Calculated properties

Zn₃Al intermetallic (C2/m), (010) plane strained biaxially by -2% / r²SCAN / density of states N(E) averaged over approximately EF ± 0.2 eV: 0.259 states/eV per atom / mean carrier speed at the Fermi energy: 14.02 10⁵ m/s
ordered In₀.₅Ga₀.₂₅Al₀.₂₅Sb₀.₇₅P₀.₂₅ (Cm) / GGA-PBEsol / volume: 29 A^3/atom
FrLiI₂ (francium lithium iodide) (P4/nmm) / r²SCAN+rVV10 / formation enthalpy: -1.5 eV/atom
Ni9S8 (Fm-3m) / r²SCAN / modulus of rigidity: 39.4 GPa / Young's modulus (Y): 105 GPa / ν: 0.33 / mass density: 5.20 g/cc / bulk modulus under hydrostatic loading: 103 GPa / AU: 0.02; vs experiment: Ni9S8 (godlevskite, C222): density = 5.273 g/cm³ (calculated from X-ray cell)
CsRb₂AuO₂ (cesium rubidium gold oxide) (Pnma) / r²SCAN+rVV10 / zz component of the Cs electric-field-gradient tensor in its principal axis system: -9.42 ×10²¹ V/m² / quadrupole asymmetry parameter for cesium: 0.48 / Cs quadrupolar coupling constant CQ (absolute value): 0.782 MHz / highest Cs NQR frequency: 0.163 MHz / zz component of the Rb electric-field-gradient tensor in its principal axis system: 8.87 ×10²¹ V/m² / quadrupole asymmetry parameter for rubidium: 0.66
Ga₂CrS₄ (gallium chromium sulfide) (P1̄) / r²SCAN+rVV10 / layer thickness d (between outermost atomic centres): 9.04 angstrom / relaxation strain of the exfoliated layer: 0.0 % / stacking period per layer in the parent crystal: 12.19 angstrom / shortest interlayer contact distance d_min: 3.79 angstrom
Sr₅CaMg₆ intermetallic (Immm) / r²SCAN / L*: 82 / redness (a*): -5 / yellowness (b*): 1 / CIELAB chroma C*: 6
Ni7O8 (Fm-3m), (100) surface / r²SCAN (remark: may be polar) / surface energy per unit area: 1.2 J m⁻²
BaPdAl₂ intermetallic (Cmcm) / r²SCAN / interband ε2 at 3 eV: 7.8 / interband ε2 at 5 eV: 5.1
GaCrO3 (R-3) / r²SCAN+U / maximum local magnetic moment: 2.43 μB / Js: 0.00 T / energy advantage of parallel spin alignment over the best alternative arrangement: -37 meV per magnetic atom
Hf₂Ga intermetallic (I4/mcm), (101) facet, terminated by Hf over Ga / r²SCAN / work function Φ: 3.7 eV
La₂Ge₂Se (R3̄m) / PET-OMat-S (machine-learned potential) / lowest zone-center optical phonon frequency (negative if imaginary): 84.77 cm-1
CdH₄P₂O₄ (C2/c) / r²SCAN+rVV10 / incompressibility: 25 GPa
cubic NdB₆(111) on an orthorhombic Ru₅Si₃(100) substrate / r²SCAN+rVV10 / work of separation (WoS): 3.18 J m⁻² / d_min (film–substrate): 2.02 angstrom / contact potential difference Φ(NdB₆) − Φ(Ru₅Si₃): -0.520 eV
amorphous GeSeS (atomic ratio Ge:Se:S = 31:36:33) / r²SCAN with HSE06's shift (remark: a learned potential made the glass) / refractive index at 1550 nm: 2.240
BaSr₂AlO (barium strontium aluminum oxide) (P4/mmm) / r²SCAN / mass density: 4.037 g/cc / mean NN distance: 2.828 angstrom / cell parameter a: 5.165 angstrom / lattice constant c: 5.482 angstrom / mean interatomic distance between barium and its 2 nearest neighbouring atoms: 2.741 angstrom / mean interatomic distance between strontium and its 2 nearest neighbouring atoms: 2.583 angstrom
CoAcSbO₆ (C2) / r²SCAN+U shifted to the HSE06 gap / static refractive index n(0): 2.14 / electronic dielectric constant: 4.58 / refractive index at 589 nm: 2.25 / birefringence Δn at long wavelengths: 0.106 / 589 nm birefringence: 0.140 / constringence: 12
ordered Hg₀.₈Zn₀.₂Te (R3m) / r²SCAN+rVV10 / computed band gap: 0.0 eV
Cs2HgF6 (P63mc) / HSE / computed band gap: 2.6 eV
CsSc5S8 (C2/m), at 300 K / r²SCAN / third- to second-order force ratio F3/F2 in percent at classical thermal displacements: 18 / % of heat-carrying phonon scattering from 4ph processes: 9 / coherences' conductivity κC as a percentage of total lattice thermal conductivity: 7
orthorhombic AuSn₄(010) on a tetragonal Bi₂OS₂(001) substrate / r²SCAN+rVV10 (remark: this method failed a lab check: work of separation) / work of separation (WoS): 0.418 J m⁻²
Cr2Pu5S12 (C2/m) / r²SCAN / hole effective mass at 7 degrees from the crystallographic a direction: 8.0 m_0 / mh* along b: 22 m_0 / mh* (7° from c*): 38 m_0
NiGeWO₆ (Pbcn) / r²SCAN+U / formation enthalpy: -1.9 eV/atom
amorphous SbTe (atomic ratio Sb:Te = 48:52) / r²SCAN+rVV10 (remark: a learned potential made the glass) / harmonic heat capacity at 500 K: 0.198 J/(g K) / harmonic heat capacity at 600 K: 0.199 J/(g K)
TiAlMo12 (P2/m), at 12 GPa / mBEEF / density of states N(E) averaged over approximately EF ± 0.4 eV: 0.584 states/eV per atom
trigonal SiO₂(101̄0)/rhombohedral LaAlO₃(0001) interface / r²SCAN+rVV10 with HSE06 band edges / hole barrier from SiO₂ into LaAlO₃: -1.46 eV / electron barrier from LaAlO₃ into SiO₂: 1.16 eV; vs experiment: the interface of SiO2 with LaAlO3: valence band offset = 2.5 eV (LaAlO3's edge is the higher)
MnIr₃Al₄ intermetallic (Pmmm) / r²SCAN / Mn 3d partial density of states at the Fermi level per eV per Mn atom: 0.93 / Ir 5d partial density of states at the Fermi level per eV per Ir atom: 0.29 / Al 3p partial density of states at the Fermi level per eV per Al atom: 0.12
hexagonal La2O3 (P-3m1), N on O's site next to Y on La's site / r²SCAN (remark: the host may rearrange around N_O–Y_La(+5); N_O–Y_La(+5) may not be converged; the host may rearrange around N_O(+5); N_O(+5) may not be converged) / Eb (N_{O} (q = +5) + Y_{La} (q = 0) -> (N_{O}-Y_{La}) (q = +5), > 0 is attractive): 0.64 eV
Rb2TbYO4 (P-3m1), V on Y's site / HSE (remark: 4f levels left out) / (+1/+2) charge transition level above the VBM: 1.70 eV / (+1/+2) charge transition level below the CBM: 3.60 eV / (0/+1) charge transition level above the VBM: 2.45 eV / (0/+1) charge transition level below the CBM: 2.86 eV / (-1/0) charge transition level above the VBM: 3.80 eV / (-1/0) charge transition level below the CBM: 1.50 eV
Ti₄VMn₅ intermetallic (P4/mmm) / r²SCAN / volume-normalized absorption cross section of a small nanosphere in water (400–700 nm): 11 μm²/μm³ / volume-normalized absorption cross section of a small nanosphere in water (700–1350 nm): 6.1 μm²/μm³
LuO₂H (P2₁/m) / HSE06, of the electrons alone, at long wavelengths / birefringence: 0.059 / n: 1.837
ordered ZnS₀.₆Te₀.₄ (I4̄m2) / revTPSS / computed min. direct gap: 1.250 eV